DFT results

tetragonal MgZrPt<sub>6</sub> in P4/mmm, tetragonal by r2SCAN meta-GGA → colour CIELAB (L*) 80, colour CIELAB (a*) 2, colour CIELAB (b*) -8, colour CIELAB (C*) 8
monoclinic CuAuTe<sub>2</sub>Se<sub>2</sub> in P2/c, monoclinic by r2SCAN meta-GGA → colour CIELAB (L*) 76, colour CIELAB (a*) 0.00, colour CIELAB (b*) 5, colour CIELAB (C*) 5
rhombohedral Pt<sub>2</sub>AuB in R-3m, rhombohedral by r2SCAN meta-GGA → colour CIELAB (L*) 78, colour CIELAB (a*) 1, colour CIELAB (b*) 9, colour CIELAB (C*) 9
triclinic Pt<sub>5</sub>Cu<sub>3</sub> in P1, triclinic by r2SCAN meta-GGA → colour CIELAB (L*) 87, colour CIELAB (a*) 1, colour CIELAB (b*) 4, colour CIELAB (C*) 4
monoclinic Ta<sub>2</sub>Rh<sub>4</sub>Zn<sub>3</sub> in C2/m, monoclinic by r2SCAN meta-GGA → colour CIELAB (L*) 78, colour CIELAB (a*) 1, colour CIELAB (b*) 0.00, colour CIELAB (C*) 1
cubic MnFeCoSb in F-43m, cubic by r2SCAN meta-GGA → colour CIELAB (L*) 76, colour CIELAB (a*) -4, colour CIELAB (b*) -5, colour CIELAB (C*) 6
PdPt7Bi2Sb2 in I4/mmm by r2SCAN meta-GGA → colour CIELAB (L*) 83, colour CIELAB (a*) 3, colour CIELAB (b*) 4, colour CIELAB (C*) 5
hexagonal Zr<sub>3</sub>Rh<sub>2</sub>In<sub>3</sub> in P-62m, hexagonal by r2SCAN meta-GGA → colour CIELAB (L*) 79, colour CIELAB (a*) 2, colour CIELAB (b*) 4, colour CIELAB (C*) 5
orthorhombic Pr<sub>2</sub>Al<sub>3</sub>Ge<sub>4</sub> in Cmce, orthorhombic by r2SCAN meta-GGA → colour CIELAB (L*) 83, colour CIELAB (a*) 0.00, colour CIELAB (b*) 1, colour CIELAB (C*) 1
cubic Sc<sub>2</sub>Ni<sub>6</sub>C in Fm-3m, cubic by r2SCAN meta-GGA → colour CIELAB (L*) 76, colour CIELAB (a*) 3, colour CIELAB (b*) 2, colour CIELAB (C*) 4
orthorhombic BiSc<sub>5</sub>Te<sub>4</sub> in Immm, orthorhombic by r2SCAN+rVV10 → colour CIELAB (L*) 59, colour CIELAB (a*) 2, colour CIELAB (b*) -5, colour CIELAB (C*) 5
rhombohedral CuAgGa<sub>2</sub> in R3m, rhombohedral by r2SCAN meta-GGA → colour CIELAB (L*) 90, colour CIELAB (a*) 0.00, colour CIELAB (b*) 1, colour CIELAB (C*) 1
tetragonal Ca<sub>5</sub>Mg in P4/mmm, tetragonal by r2SCAN meta-GGA → colour CIELAB (L*) 88, colour CIELAB (a*) -1, colour CIELAB (b*) 12, colour CIELAB (C*) 12
La3Al2 in Immm by r2SCAN meta-GGA → colour CIELAB (L*) 82, colour CIELAB (a*) -2, colour CIELAB (b*) 1, colour CIELAB (C*) 2
hexagonal TiVCAs in P-6m2, hexagonal by r2SCAN meta-GGA → colour CIELAB (L*) 76, colour CIELAB (a*) -1, colour CIELAB (b*) 9, colour CIELAB (C*) 9
monoclinic Ba<sub>3</sub>Pd<sub>2</sub>Bi<sub>4</sub> in C2/m, monoclinic by r2SCAN+rVV10 → colour CIELAB (L*) 73, colour CIELAB (a*) 1, colour CIELAB (b*) 0.00, colour CIELAB (C*) 1
tetragonal Nb<sub>2</sub>AuAl in I4/mmm, tetragonal by r2SCAN meta-GGA → colour CIELAB (L*) 79, colour CIELAB (a*) -1, colour CIELAB (b*) -1, colour CIELAB (C*) 1
trigonal Ba<sub>2</sub>CuPtO<sub>6</sub> in P-3m1, trigonal by r2SCAN+U → colour CIELAB (L*) 55, colour CIELAB (a*) -6, colour CIELAB (b*) 5, colour CIELAB (C*) 8
TbAgPb in P63mc by r2SCAN meta-GGA → colour CIELAB (L*) 79, colour CIELAB (a*) 1, colour CIELAB (b*) 5, colour CIELAB (C*) 5
tetragonal Zr<sub>5</sub>RhZn<sub>4</sub> in P4/mmm, tetragonal by r2SCAN meta-GGA → colour CIELAB (L*) 80, colour CIELAB (a*) -2, colour CIELAB (b*) 5, colour CIELAB (C*) 6
La3Rh7Au2 in R-3m by r2SCAN meta-GGA → colour CIELAB (L*) 81, colour CIELAB (a*) 1, colour CIELAB (b*) 4, colour CIELAB (C*) 4
orthorhombic TiPt in Cmcm, orthorhombic by r2SCAN meta-GGA → colour CIELAB (L*) 77, colour CIELAB (a*) 3, colour CIELAB (b*) 2, colour CIELAB (C*) 4
tetragonal Y<sub>2</sub>Rh<sub>5</sub>InGa<sub>2</sub> in P4/mbm, tetragonal by r2SCAN meta-GGA → colour CIELAB (L*) 79, colour CIELAB (a*) -1, colour CIELAB (b*) 12, colour CIELAB (C*) 12
tetragonal CaNi<sub>4</sub>SbP<sub>2</sub> in P4/mmm, tetragonal by r2SCAN meta-GGA → colour CIELAB (L*) 72, colour CIELAB (a*) -1, colour CIELAB (b*) 7, colour CIELAB (C*) 7